Computed values

With r²SCAN, we obtain for TiAuIn in F4̄3m, #216 an E(VB) − E(VB−1) of 0.00 eV.

With r²SCAN, we obtain for Y3ScAl8 in P3m1 (remark: metallic, and in good metals electrons carry most of the heat) a Pugh's ratio B/G of 1.28, a v_l of 6.90 km/s, a shear wave velocity of 4.26 km/s, an average acoustic velocity of 4.70 km/s, a Θ_D of 519 K and a minimal lattice thermal conductivity (k_min) of 1.2 W m-1 K-1.

Calculations on P substituting for Si (site 3 of 5) in GeSi₅ in Cc, #9 (1 in 60) with PET-OMat-S (machine-learned potential) yield a ΔE_sub of 0.05 eV.

With r2SCAN+rVV10, we obtain for Ca₃N₂ in C2/m, #12 a magnetic moment of 0.00 μB per atom.

With r2SCAN with HSE06 band edges, we obtain for an As vacancy in AgSnO(AsO₄) in C2/c, #15 (remark: further charges may be stable) a transition level (0/−2) above E_v of 0.96 eV and a transition level (0/−2) below E_c of 1.33 eV.

Calculations on Mg₇Si₄O₁₄(OH)₂ in C2, #5 with rVV10 yield a ΔH_f of -2.76 eV/atom.

With r²SCAN, we obtain for Ca6PdZn5 in Cmmm a ΔH_f of -0.29 eV/atom.

Calculations on CrSnTaO₆ in P3̄1c, #163 with r2SCAN+U yield an E_above_hull of 177 meV atom⁻¹, a density ρ of 7.41 g cm⁻³ and a formation energy with SOC of -2.392 eV/atom.

With PET-OMat-S+D3(BJ) (machine-learned potential), we obtain for VAsO₅ in P4/nmm, #129 a lowest optical-branch frequency at the BZ center (negative for an imaginary mode) of -113.9 cm^-1.

Calculations on Ac₃TaO₇ in Cmcm, #63 with r²SCAN yield an E(VB) − E(VB−1) of 0.00 eV.

With r²SCAN, we obtain for InS in P-6m2 an ordinary index of refraction n_o (E ⊥ c) of 2.541 and a refractive index for light polarized along the c axis of 2.415.

Calculations on WFeBi₂ in P3m1, #156 with r2SCAN+rVV10 yield a density ρ of 11.06 g cm⁻³, a decomposition energy ΔE_d (compound minus competing phases) of 73 meV atom⁻¹, a cohesive energy of the solid of 4.53 eV/atom and a density of states at the Fermi level of 0.35 per eV per atom.